La2Sc4Si3O2 [I4/mmm] by DFT (r2SCAN) (remark: metallic, and in good metals electrons carry most of the heat) -> bulk-to-shear modulus ratio 1.47, compressional wave velocity 6.32 km/s, transverse sound velocity 3.78 km/s, Debye-averaged speed of sound 4.18 km/s, characteristic Debye temperature Θ 459 K, minimum lattice contribution to the thermal conductivity 1.0 W/(m·K)
FeIn2S4 [I-42m] by r2SCAN+rVV10 -> bulk-to-shear modulus ratio 2.00, compressional wave velocity 3.98 km/s, transverse sound velocity 2.18 km/s, Debye-averaged speed of sound 2.43 km/s, characteristic Debye temperature Θ 251 K, minimum lattice contribution to the thermal conductivity 0.56 W/(m·K)
Zr3CuAl3Si2 [P-62m] by DFT (r2SCAN) (remark: metallic, and in good metals electrons carry most of the heat) -> bulk-to-shear modulus ratio 1.67, compressional wave velocity 6.80 km/s, transverse sound velocity 3.93 km/s, Debye-averaged speed of sound 4.36 km/s, characteristic Debye temperature Θ 509 K, minimum lattice contribution to the thermal conductivity 1.3 W/(m·K)
V3NiAl [P2_1/m] by DFT (r2SCAN) (remark: metallic, and in good metals electrons carry most of the heat) -> bulk-to-shear modulus ratio 2.01, compressional wave velocity 6.64 km/s, transverse sound velocity 3.63 km/s, Debye-averaged speed of sound 4.05 km/s, characteristic Debye temperature Θ 512 K, minimum lattice contribution to the thermal conductivity 1.4 W/(m·K)
CaGe2O5 [Pbam] by DFT (r2SCAN) -> bulk-to-shear modulus ratio 1.81, compressional wave velocity 7.56 km/s, transverse sound velocity 4.26 km/s, Debye-averaged speed of sound 4.74 km/s, characteristic Debye temperature Θ 638 K, minimum lattice contribution to the thermal conductivity 1.8 W/(m·K)
Ni5Si3 [I4cm] by DFT (r2SCAN) (remark: metallic, and in good metals electrons carry most of the heat) -> bulk-to-shear modulus ratio 3.55, compressional wave velocity 5.96 km/s, transverse sound velocity 2.70 km/s, Debye-averaged speed of sound 3.04 km/s, characteristic Debye temperature Θ 403 K, minimum lattice contribution to the thermal conductivity 1.3 W/(m·K)
NaOH·H2O [Pbca] by r2SCAN+rVV10 -> bulk-to-shear modulus ratio 2.07, compressional wave velocity 5.09 km/s, transverse sound velocity 2.76 km/s, Debye-averaged speed of sound 3.08 km/s, characteristic Debye temperature Θ 449 K, minimum lattice contribution to the thermal conductivity 1.4 W/(m·K)
Ca2Rh4InGe3 [P-4m2] by DFT (r2SCAN) (remark: metallic, and in good metals electrons carry most of the heat) -> bulk-to-shear modulus ratio 3.49, compressional wave velocity 4.77 km/s, transverse sound velocity 2.17 km/s, Debye-averaged speed of sound 2.45 km/s, characteristic Debye temperature Θ 275 K, minimum lattice contribution to the thermal conductivity 0.72 W/(m·K)
La3IrIn3Sn2 [P-62m] by DFT (r2SCAN) (remark: metallic, and in good metals electrons carry most of the heat) -> bulk-to-shear modulus ratio 1.59, compressional wave velocity 3.95 km/s, transverse sound velocity 2.31 km/s, Debye-averaged speed of sound 2.56 km/s, characteristic Debye temperature Θ 255 K, minimum lattice contribution to the thermal conductivity 0.53 W/(m·K)
La2Ir3Al [R-3m] by DFT (r2SCAN) (remark: metallic, and in good metals electrons carry most of the heat) -> bulk-to-shear modulus ratio 2.90, compressional wave velocity 4.13 km/s, transverse sound velocity 2.01 km/s, Debye-averaged speed of sound 2.25 km/s, characteristic Debye temperature Θ 251 K, minimum lattice contribution to the thermal conductivity 0.63 W/(m·K)
YZrRu4 [F-43m] by DFT (r2SCAN) (remark: metallic, and in good metals electrons carry most of the heat) -> bulk-to-shear modulus ratio 3.86, compressional wave velocity 5.38 km/s, transverse sound velocity 2.36 km/s, Debye-averaged speed of sound 2.67 km/s, characteristic Debye temperature Θ 309 K, minimum lattice contribution to the thermal conductivity 0.85 W/(m·K)
RuPdPt4 [P4/mmm] by DFT (r2SCAN) (remark: metallic, and in good metals electrons carry most of the heat) -> bulk-to-shear modulus ratio 2.83, compressional wave velocity 4.61 km/s, transverse sound velocity 2.26 km/s, Debye-averaged speed of sound 2.54 km/s, characteristic Debye temperature Θ 307 K, minimum lattice contribution to the thermal conductivity 0.84 W/(m·K)
SrSi(PO4)2 [C2/m] by DFT (r2SCAN) -> bulk-to-shear modulus ratio 1.38, compressional wave velocity 7.19 km/s, transverse sound velocity 4.36 km/s, Debye-averaged speed of sound 4.82 km/s, characteristic Debye temperature Θ 633 K, minimum lattice contribution to the thermal conductivity 1.7 W/(m·K)
PdSnF6 [P-31c] by DFT (r2SCAN) -> bulk-to-shear modulus ratio 1.79, compressional wave velocity 3.76 km/s, transverse sound velocity 2.13 km/s, Debye-averaged speed of sound 2.37 km/s, characteristic Debye temperature Θ 295 K, minimum lattice contribution to the thermal conductivity 0.78 W/(m·K)
La2Zn2In3 [Cmcm] by DFT (r2SCAN) (remark: metallic, and in good metals electrons carry most of the heat) -> bulk-to-shear modulus ratio 1.51, compressional wave velocity 4.07 km/s, transverse sound velocity 2.41 km/s, Debye-averaged speed of sound 2.67 km/s, characteristic Debye temperature Θ 270 K, minimum lattice contribution to the thermal conductivity 0.57 W/(m·K)
HfIn [P4/mmm] by DFT (r2SCAN) (remark: metallic, and in good metals electrons carry most of the heat) -> bulk-to-shear modulus ratio 1.78, compressional wave velocity 4.05 km/s, transverse sound velocity 2.30 km/s, Debye-averaged speed of sound 2.55 km/s, characteristic Debye temperature Θ 274 K, minimum lattice contribution to the thermal conductivity 0.62 W/(m·K)
PtIn8O8 [Fm-3m] by DFT (r2SCAN) -> bulk-to-shear modulus ratio 2.73, compressional wave velocity 5.07 km/s, transverse sound velocity 2.52 km/s, Debye-averaged speed of sound 2.82 km/s, characteristic Debye temperature Θ 335 K, minimum lattice contribution to the thermal conductivity 0.89 W/(m·K)
Pd4P [I4_1/a] by DFT (r2SCAN) (remark: metallic, and in good metals electrons carry most of the heat) -> bulk-to-shear modulus ratio 4.38, compressional wave velocity 4.59 km/s, transverse sound velocity 1.92 km/s, Debye-averaged speed of sound 2.17 km/s, characteristic Debye temperature Θ 263 K, minimum lattice contribution to the thermal conductivity 0.78 W/(m·K); vs experiment: Pd4P (amorphous): longitudinal speed of sound 4.3 km/s (ultrasonic), transverse speed of sound 1.63 km/s (ultrasonic)
FeTiTe [F-43m] by DFT (r2SCAN) -> bulk-to-shear modulus ratio 1.89, compressional wave velocity 5.90 km/s, transverse sound velocity 3.28 km/s, Debye-averaged speed of sound 3.66 km/s, characteristic Debye temperature Θ 427 K, minimum lattice contribution to the thermal conductivity 1.1 W/(m·K)
BaRh3Ge2 [P6/mmm] by DFT (r2SCAN) (remark: metallic, and in good metals electrons carry most of the heat) -> bulk-to-shear modulus ratio 1.91, compressional wave velocity 5.08 km/s, transverse sound velocity 2.82 km/s, Debye-averaged speed of sound 3.14 km/s, characteristic Debye temperature Θ 355 K, minimum lattice contribution to the thermal conductivity 0.86 W/(m·K)
Ca2Zn2Al3 [C2/m] by DFT (r2SCAN) (remark: metallic, and in good metals electrons carry most of the heat) -> bulk-to-shear modulus ratio 1.45, compressional wave velocity 5.64 km/s, transverse sound velocity 3.38 km/s, Debye-averaged speed of sound 3.74 km/s, characteristic Debye temperature Θ 406 K, minimum lattice contribution to the thermal conductivity 0.92 W/(m·K)
Y2Rh4IrB4 [Fmmm] by DFT (r2SCAN) (remark: metallic, and in good metals electrons carry most of the heat) -> bulk-to-shear modulus ratio 2.08, compressional wave velocity 6.12 km/s, transverse sound velocity 3.31 km/s, Debye-averaged speed of sound 3.70 km/s, characteristic Debye temperature Θ 462 K, minimum lattice contribution to the thermal conductivity 1.2 W/(m·K)
VCoIrZn [F-43m] by DFT (r2SCAN) (remark: metallic, and in good metals electrons carry most of the heat) -> bulk-to-shear modulus ratio 2.75, compressional wave velocity 5.30 km/s, transverse sound velocity 2.62 km/s, Debye-averaged speed of sound 2.94 km/s, characteristic Debye temperature Θ 375 K, minimum lattice contribution to the thermal conductivity 1.1 W/(m·K)
Y3Cu3Al8 [Immm] by DFT (r2SCAN) (remark: metallic, and in good metals electrons carry most of the heat) -> bulk-to-shear modulus ratio 1.50, compressional wave velocity 6.15 km/s, transverse sound velocity 3.65 km/s, Debye-averaged speed of sound 4.04 km/s, characteristic Debye temperature Θ 459 K, minimum lattice contribution to the thermal conductivity 1.1 W/(m·K)
SnIr2S5 [P2/m] by r2SCAN+rVV10 -> bulk-to-shear modulus ratio 1.65, compressional wave velocity 3.82 km/s, transverse sound velocity 2.21 km/s, Debye-averaged speed of sound 2.45 km/s, characteristic Debye temperature Θ 272 K, minimum lattice contribution to the thermal conductivity 0.64 W/(m·K)
Tm2OS2 [P2_1/c] by DFT (r2SCAN) -> bulk-to-shear modulus ratio 2.06, compressional wave velocity 4.76 km/s, transverse sound velocity 2.58 km/s, Debye-averaged speed of sound 2.88 km/s, characteristic Debye temperature Θ 326 K, minimum lattice contribution to the thermal conductivity 0.79 W/(m·K)
Zr3ZnC2 [P6_3/mmc] by DFT (r2SCAN) (remark: metallic, and in good metals electrons carry most of the heat) -> bulk-to-shear modulus ratio 1.98, compressional wave velocity 6.00 km/s, transverse sound velocity 3.29 km/s, Debye-averaged speed of sound 3.67 km/s, characteristic Debye temperature Θ 436 K, minimum lattice contribution to the thermal conductivity 1.1 W/(m·K)
Sr2CoCuSn4 [Amm2] by DFT (r2SCAN) (remark: metallic, and in good metals electrons carry most of the heat) -> bulk-to-shear modulus ratio 1.67, compressional wave velocity 3.94 km/s, transverse sound velocity 2.27 km/s, Debye-averaged speed of sound 2.52 km/s, characteristic Debye temperature Θ 256 K, minimum lattice contribution to the thermal conductivity 0.55 W/(m·K)
Ag6V2O5(AsO4)2 [C2/c] by DFT (r2SCAN) -> bulk-to-shear modulus ratio 4.55, compressional wave velocity 4.15 km/s, transverse sound velocity 1.71 km/s, Debye-averaged speed of sound 1.93 km/s, characteristic Debye temperature Θ 244 K, minimum lattice contribution to the thermal conductivity 0.75 W/(m·K)
MgAuO2 [P-1] by DFT (r2SCAN) -> bulk-to-shear modulus ratio 2.68, compressional wave velocity 4.89 km/s, transverse sound velocity 2.44 km/s, Debye-averaged speed of sound 2.74 km/s, characteristic Debye temperature Θ 352 K, minimum lattice contribution to the thermal conductivity 1.0 W/(m·K)
GeSbSe [Pnna] by r2SCAN+rVV10 -> bulk-to-shear modulus ratio 2.02, compressional wave velocity 2.81 km/s, transverse sound velocity 1.53 km/s, Debye-averaged speed of sound 1.71 km/s, characteristic Debye temperature Θ 164 K, minimum lattice contribution to the thermal conductivity 0.34 W/(m·K)
Al3AsSe3 [Cm] by r2SCAN+rVV10 -> bulk-to-shear modulus ratio 1.66, compressional wave velocity 4.69 km/s, transverse sound velocity 2.71 km/s, Debye-averaged speed of sound 3.01 km/s, characteristic Debye temperature Θ 310 K, minimum lattice contribution to the thermal conductivity 0.67 W/(m·K)